Calculated properties

Task: estimate the GGA-PBEsol result for PMCA CZTSe.
Answer: volume of the unit cell (8 atoms) 181.3 Å³

Task: estimate the MACE-MPA-0+D3(BJ) (machine-learned potential) result for Sc2Se2Te in R3m.
Answer: volume of the unit cell (hexagonal axes) 364.8 Å³ and number of atoms in the cell 15